Simulation summary

Compound, Symmetry, System, Theory, Remark, Result
Ni2ZnIn2, Immm, -, r²SCAN, -, real part of the relative permittivity at 633 nm -0.47; imaginary relative permittivity (2nk) at 633 nm 16
LaPt4Al3, R-3m, -, HSE06, -, computed band gap E_g 0.00 eV
Bi2SnTe4, R-3m, -, r²SCAN+rVV10, -, net magnetic moment μ 0.00 Bohr magnetons per atom
antifluorite Na2Se, -, "O_Se, at the chemical potential limit most favorable to the defect", r²SCAN+rVV10 with HSE06 band edges, -, formation energy for E_F in the middle of the band gap 0.94 eV
SnMgSeTe, P6_3mc, -, rVV10, -, m_h* (harmonic average over directions) 0.465 mₑ; shear modulus (VRH average) 10.00 GPa; isotropic Young's modulus in the Voigt–Reuss–Hill (VRH) scheme 26.95 GPa; elastic stiffness constant C11 50.58 GPa; elastic stiffness constant C12 26.12 GPa
Ac2AuIrO8, P-1, -, r²SCAN, -, n-type DOS effective mass 2.5 mₑ; electron effective density of states (Nc) at 300 K 1e+20 cm⁻³; energy offset of the next same-spin conduction band 0.27 eV; hole effective mass 3.0 mₑ; density of states effective mass of holes 4.8 mₑ; N_v at 300 K 2.6e+20 cm⁻³
TaAlN, P4/nmm, -, r²SCAN-L, -, E_f -0.65 eV atom⁻¹
"amorphous Se-In (11 at.% In, balance Se)", -, -, r²SCAN+rVV10, a learned potential made the glass; this method failed its lab check; its conductivities tend to be low, k_AF (T = 600 K) 0.141 W/m·K
La3Fe, Pnma, -, r²SCAN, -, shear modulus G 15 GPa; Young modulus 38 GPa
Pd8Bi, I4/mmm, -, r²SCAN, -, average Bader volume per Pd atom 15.6 Å^3; average Bader volume per Bi atom 17.7 Å^3
brownmillerite-type Sr2MnGaO5, -, -, r²SCAN+U, -, net magnetic moment μ 0.00 Bohr magnetons per atom
Ba3Ca2(PO4)3F, P6_3/m, -, r²SCAN, has imaginary modes, most negative vibrational frequency of the lattice -84 1/cm; maximum phonon wavenumber 1115 1/cm; highest zone-center longitudinal optical phonon frequency 1115 1/cm
La2Ni3IrGa4, P-4m2, -, r²SCAN, -, principal component of the electric field gradient at the lanthanum site 0.89 ×10²¹ V/m²; La quadrupolar asymmetry parameter η_Q 0.47; magnitude of the La quadrupole coupling constant 4.45 MHz; position of the highest-frequency peak in the lanthanum NQR spectrum 0.932 MHz
Ag2InBSe4, I-4, -, HSE06 + spin-orbit coupling, -, undoped electrical conductivity over relaxation time at 900 K 0.00081 ×10¹⁸ per Ω m s
CuNiF6, R-3, -, r²SCAN+U, without LO-TO splitting, highest-frequency Γ mode without LO–TO splitting 586 1/cm
Na2ScMoO4, P2/m, -, r²SCAN+U, -, hole effective mass along b 1.8 mₑ; m_h* (9° from a) 4.3 mₑ; hole effective mass at 9° from the c* axis 9.5 mₑ